With r²SCAN, we obtain for Zr-site Bi in ordered Hf₀.₇₅Zr₀.₂₅O₂ in I4̄2m (site fraction 1/5) a net spin moment of the cell of 1 μB and a largest spin moment on one atom of 0.156 μB.

With r²SCAN, we obtain for vanadium-site Se in CaV₂O₅ in Pmmn (site fraction 1/8) a net spin moment of the cell of 1.003 μB and a largest spin moment on one atom of 1.019 μB.

With r²SCAN, we obtain for Pd-site Ag in K₂PdF₃Cl in Amm2 (site fraction 1/4) a net spin moment of the cell of 1 μB and a largest spin moment on one atom of 0.495 μB.

Calculations on Mg substituting for W in tetragonal WO3 in P4/ncc (1 in 8) with GGA-PBEsol (remark: doubtful: the moment doesn't fit the electron count, so bands are partly filled on this k-mesh) yield a net spin moment of the cell of 3.006 μB and a largest spin moment on one atom of 0.877 μB.

With r²SCAN, we obtain for the neutral Tl self-interstitial in MgTlF₃ in Pm3̄m (40 atoms/cell) (remark: doubtful) a net spin moment of the cell of 0.333 μB and a largest spin moment on one atom of 0.057 μB.

With r²SCAN, we obtain for Br-site Cl in a sheet of Cu₂MoBr₆ (site fraction 1/24) a net spin moment of the cell of 8 μB and a largest spin moment on one atom of 2.075 μB.

Calculations on Te-site Bi (site 2 of 3) in Cd₂Zn₂SeTe₃ in P3m1 (site fraction 1/12) with r²SCAN (remark: doubtful: the moment doesn't fit the electron count, so bands are partly filled on this k-mesh) yield a net spin moment of the cell of 0.778 μB and a largest spin moment on one atom of 0.196 μB.

Calculations on Mg-site Bi (site 2 of 2) in magnesium orthosilicate in P3̄m1 (site fraction 1/12) with r2SCAN+rVV10 yield a net spin moment of the cell of 1 μB and a largest spin moment on one atom of 0.193 μB.

Calculations on Na substituting for Hf in HfGeO4 in C2/c (1 in 4) with LDA yield a net spin moment of the cell of 3 μB and a largest spin moment on one atom of 0.644 μB.

With r²SCAN, we obtain for Cu-site Zn in CuNbO₃ in P1̄ (site fraction 1/6) a net spin moment of the cell of 1 μB and a largest spin moment on one atom of 0.230 μB.

Calculations on a neutral Sb vacancy (next to 3 Ga and 1 In) in In₂Ga₃PSb₄ in Cm (30 atoms/cell) with LDA (remark: doubtful) yield a net spin moment of the cell of 0.274 μB and a largest spin moment on one atom of 0.059 μB.

Calculations on vanadium-site Ru in magnesium orthovanadate in Cmce (site fraction 1/4) with mTASK yield a net spin moment of the cell of 1 μB and a largest spin moment on one atom of 0.659 μB.

With vdW-DF, we obtain for Bi-site Nb in Bi₂Si₃O₉ in P6₃/m (site fraction 1/4) a net spin moment of the cell of 2 μB and a largest spin moment on one atom of 1.553 μB.

With r²SCAN, we obtain for O-site Br in ferric oxide in R3̄c (site fraction 1/24) (remark: doubtful: the cells may be in different spin or electronic states, so their differences needn't come from the stated change) a net spin moment of the cell of 55 μB.